Computed values

Li4Ni3Sn(PO4)4 (Pm) by r2SCAN+U (remark: the magnetic order is undecided) => total spin moment 2.00 μB per formula unit
MgPbTe4Tl2 (I-42m, no. 121) by r2SCAN+rVV10 => total spin moment 0.00 μB per formula unit
Co2Cu (P-3m1, no. 164) by PW91 (remark: other calculations of this phase find no net moment) => total spin moment 3.08 μB per formula unit
HfSnVS6 (P312) by vdW-DF-C09 (remark: another spin order may be lower) => total spin moment 0.71 μB per formula unit
α-GeTe (R3m) by r2SCAN meta-GGA => total spin moment 0.00 μB per formula unit
L12 FePd3 by HSE03 => total spin moment 4.56 μB per formula unit
Fe7Pt (Im-3m, no. 229) by r2SCAN meta-GGA => total spin moment 19.77 μB per formula unit
Ba8Bi5S (I-4) by r2SCAN+rVV10 => total spin moment 0.00 μB per formula unit
CaPb3Se4 (Cmmm, no. 65) by r2SCAN+rVV10 => total spin moment 0.00 μB per formula unit
Al2CoPd6 (Fmmm, no. 69) by DFT (PBEsol) (remark: not the ground state) => total spin moment 2.2 μB per formula unit
O4SbSc (I41md, no. 109) by r2SCAN+rVV10 => total spin moment 0.00 μB per formula unit
I4Li3Tl (Pmn21, no. 31) by DFT (PBE) => total spin moment 0.00 μB per formula unit
KNdTe2 (R-3m, no. 166) by HSE06 hybrid DFT (remark: 4f moments left out) => total spin moment 0.00 μB per formula unit
Fe5O12Sc3 (Ia-3d, no. 230) by r2SCAN+U (remark: the magnetic order is undecided) => total spin moment 5.0 μB per formula unit
As4Na2PSb (I-4, no. 82) by r2SCAN+rVV10 => total spin moment 0.00 μB per formula unit
CeHfO6Sr2 (P21/c, no. 14) by r2SCAN meta-GGA => total spin moment 0.00 μB per formula unit